Simulation summary

## Co2Pt4AuPd intermetallic (space group #99)
PBEsol results
remark: another spin order may be lower
total magnetic moment: 5.18 μB/formula unit

## rubidium antimonide (Rb2Sb3) (space group #69)
r²SCAN+rVV10 results
total spin moment: 0.00 μB/formula unit

## Co2Pt8Be7Ga3 intermetallic (space group #123)
r²SCAN results
remark: the magnetic order is undecided
net moment: 0.00 μB/formula unit

## strontium bismuth vanadium oxide (SrBi7V8O32) (space group #1)
r²SCAN results
net magnetic moment: 0.00 μB per formula unit

## CdGe2As2Cl2 (space group #164)
r²SCANh results
magnetic moment: 0.00 μB/formula unit

## AgTa2F12 (space group P-1)
PBE results
net magnetic moment: 1.00 μB/formula unit

## FeIr2Co intermetallic (space group #123)
r²SCAN+rVV10 results
remark: other calculations of this phase find no net moment
magnetic moment: 5.90 μB/formula unit

## La3Ni2Cu3 intermetallic (space group #63)
r²SCAN+rVV10 results
total spin moment: 0.00 μB per formula unit

## CoAg3Au3In5 (space group P3m1)
PBEsol results
remark: another spin order may be lower
magnetic moment per formula unit: 1.53 μB

## Hf4OS (space group #194)
r²SCAN results
magnetic moment: 0.00 μB/formula unit

## V4Co3Ru intermetallic (space group #229)
r²SCAN+rVV10 results
remark: another spin order may be lower
magnetic moment per formula unit: 6.65 μB

## cobalt titanium sulfide (CoTi3S6) (space group #148)
r²SCAN results
remark: the magnetic order is undecided
total magnetic moment: 0.00 μB per formula unit

## CsCuTe3Se (space group #19)
r²SCAN+rVV10 results
net magnetic moment: 0.00 μB/formula unit

## LuNiSn intermetallic (space group #62)
PBE results
total spin moment: 0.00 μB/formula unit

## PbBiTe2Br (space group #166)
r²SCAN+rVV10 results
magnetic moment: 0.00 μB/formula unit

## NiCu5 intermetallic (space group #164)
r²SCAN+rVV10 results
total magnetic moment per formula unit: 0.36 μB

## sodium rhodium arsenide (NaRhAs) (space group #14)
r²SCAN results
total spin moment per formula unit: 0.00 μB

## Co4Ni intermetallic (space group #87)
r²SCAN results
magnetic moment: 8.07 μB per formula unit

## Na3Li3Zn2NiO6 (space group #157)
PBEsol results
remark: another spin order may be lower
total spin moment: 2.00 μB/formula unit

## lanthanum titanium tungsten oxide (La8Ti3W13O51) (space group #156)
r²SCAN results
net magnetic moment: 0.00 μB per formula unit

## yttrium manganese sulfide (Y4MnS7) (space group #8)
r²SCAN results
total magnetic moment per formula unit: 0.00 μB

## okayamalite (Ca2SiB2O7)
r²SCAN results
net moment per formula unit: 0.00 μB

## Mg2Ti3Ag intermetallic (space group #123)
WC results
remark: another spin order may be lower
total spin moment: 1.45 μB/formula unit

## MnS2O6F2 (space group #147)
mTASK results
remark: other calculations of this phase find no net moment
net moment per formula unit: 5.00 μB